Simulation summary

When a substitutionally disordered alloy of Pb0.733Hg0.267Te (Fm-3m) is calculated with r2SCAN+rVV10, the mixing energy is 24.5 meV/atom, the interaction parameter is 0.250 eV per shared site, the density is 8.26 g/cm³ and the volume above Vegard's law is 3.5 %. We ran HSE06 on Hf2TiNi4Ge4 (Immm) (+1.6% [010] uniaxial strain) and found that its density of states within about 0.4 eV of the Fermi level is 0.268 states/eV per atom, its energy relative to the unstrained cell is 2.252 meV/atom and its uniaxial stress, positive in tension is 3.227 GPa. When Ti4O (Pmmm) is calculated with r²SCAN, the shear modulus is 96 GPa and the Young's modulus is 237 GPa. We ran GGA-PBEsol on MnCoP (P4/nmm) and found that its formation energy is -0.64 eV/atom. We ran r²SCAN on Ra3TiO5 (I4/mcm) and found that its formation energy is -3.05 eV/atom. We ran the RPA on a reaction (on r2SCAN's orbitals) on SrCaH4 (P21/m) (reaction: release_H2) and found that its energy to give off H2 by the RPA is 1.92 eV per molecule. When zirconium substituting for yttrium in Y3CuGeS7 (P63) is calculated with HSE06, the transition level above valence band (+1/0) is 2.00 eV, the transition level below conduction band (+1/0) is 0.86 eV, the transition level above valence band (0/-3) is 2.47 eV and the transition level below conduction band (0/-3) is 0.39 eV. We ran r²SCAN on RbTe2O6 (Fd-3m) and found that its field gradient Vzz (Rb) is 0.00 ×10²¹ V/m², its field gradient Vzz (Te) is -6.23 ×10²¹ V/m², its field gradient's asymmetry (Te) is 0.00, its field gradient Vzz (O) is 15.5 ×10²¹ V/m², its field gradient's asymmetry (O) is 0.35 and its quadrupole coupling size (O) is 9.59 MHz. When LaAl3Si2 (P6/mmm) is calculated with r²SCAN, the electrons per atom (filled shells, La 5d) is 2.3, the band centre from the Fermi level (filled shells, La 5d) is -2.55 eV, the electrons per atom (filled shells, La 4f) is 0.2, the band centre from the Fermi level (filled shells, La 4f) is -1.31 eV, the electrons per atom (filled shells, Al 3p) is 2.0 and the band centre from the Fermi level (filled shells, Al 3p) is -4.61 eV. We ran r2SCAN+rVV10 on thallium monobromide (TlBr) (Cmcm) and found that its gap slope with pressure is -132 meV/GPa, its computed gap slope with log volume is 2.95 eV, its computed least direct gap slope with log volume is 2.11 eV and its hydrostatic bulk modulus is 22.3 GPa. As measured, TlBr (CsCl type, Pm-3m) has a bulk modulus of 22.4 GPa (300 K, adiabatic). When a La3Tc/a-Al2O3 stack is calculated with r²SCAN (remark: a learned potential made the glass), the work function of the parted electrode is 2.656 eV. When a-Al0.9Pr0.1O1.5 in contact with gallium nitride is calculated with dielectric-dependent PBE0 (remark: a learned potential made the glass; 4f levels left out), the computed insulator gap is 6.988 eV. When Ba7PoS6 (R-3) is calculated with r2SCAN+rVV10, the density is 4.69 g/cm³, the energy above competing phases is 34 meV/atom and the cohesive energy is 4.92 eV/atom. When Ba7Nb3O15 (P1) is calculated with r²SCAN, the other spins edge below the valence band top is 0.01 eV and the other spins edge above the conduction band bottom is 3.07 eV. We ran r²SCAN on Fe2RuPt8 (C2/m) and found that its states at Fermi level with spin-orbit coupling is 0.82 per eV per atom and its cohesive energy with spin-orbit coupling is 5.28 eV/atom. When CrMn2Pt9 (P4/mmm) is calculated with r²SCAN, the mean Bader charge (Cr) is 1.21 e, the mean Bader charge (Mn) is 1.12 e and the mean Bader charge (Pt) is -0.38 e.